DFT (PBEsol) gives platinum a volume of the conventional unit cell of 60.07 Å³ and a number of atoms in the cell of 4. PET-OMat-S (machine-learned potential) predicts that intermetallic YPt2Pb2 in I4/mmm has a unit-cell volume of 250.7 Å³ and a number of atoms in the cell of 10. SevenNet-l3i5 (machine-learned potential) predicts that gallium aluminum oxide (GaAlO3) in Cm has a unit cell volume of 205.9 Å³ and a number of formula units Z of 4. DFT (PBEsol) predicts that ordered Rb0.75K0.25I in Cmmm has a unit-cell volume (16 atoms) of 754.3 Å³. DFT (PBEsol) gives scandium tin oxide (ScSnO2) in R-3m a cell volume V (hexagonal axes) of 176.4 Å³, a number of formula units Z of 3 and a volume per atom of 14.70 Å³. DFT (PBE) predicts that SrRuP in P213 has a cell volume V (12 atoms) of 259.9 Å³. r2SCAN meta-GGA predicts that potassium cadmium phosphide (KCdP) in P4/nmm has a volume of the conventional unit cell of 154.4 Å³, a number of atoms in the cell of 6 and a volume per atom of 25.74 Å³. PET-OMat-S (machine-learned potential) predicts that K2Hg2AsSb in P3m1 has a volume of the unit cell of 204.7 Å³ and a number of formula units Z of 1.